DFT-PBEsol predicts that Zr2FeGe [P21/m] (remark: without LO-TO splitting) has a highest optical phonon frequency at Γ of 249 cm^-1.
DFT-PBEsol gives MgIrCu2 [P4/mmm] (remark: without LO-TO splitting) a highest optical phonon frequency at Γ of 330 cm^-1.
DFT (LDA) gives 1T-HfSe2 [P-3m1] (+1.6% uniaxial strain along [1-100], other dimensions held) (remark: without LO-TO splitting) a highest optical phonon frequency at Γ of 217 cm^-1.
r2SCAN+rVV10 gives Bi2Ge3Te6 [No. 166] (remark: without LO-TO splitting) a highest optical phonon frequency at Γ of 160 cm^-1.
DFT-HSE06 gives intermetallic Nb5Pt3 [No. 65] (remark: without LO-TO splitting) a highest optical phonon frequency at Γ of 243 cm^-1.
MACE-MPA-0 (machine-learned potential) gives SrNi2Si2N [No. 139] (+3% uniaxial strain along [100]) (remark: without LO-TO splitting) a highest optical phonon frequency at Γ of 715 cm^-1.
PET-OMat-S (machine-learned potential) predicts that TiAl3-type TaNi3 (+2.4% biaxial strain in the (100) plane, other dimensions held) (remark: without LO-TO splitting) has a highest optical phonon frequency at Γ of 223 cm^-1.
DFT-PBEsol predicts that CaFeF6 (calcium iron fluoride) [No. 148] (remark: without LO-TO splitting) has a highest optical phonon frequency at Γ of 597 cm^-1.